Calculated properties

CaMgBO$_3$F (space group Pnma) | the RPA on formation and cohesion (on r2SCAN's orbitals) | compound formation energy from RPA total energies -3.24 eV atom⁻¹ | RPA cohesive energy 5.61 eV atom⁻¹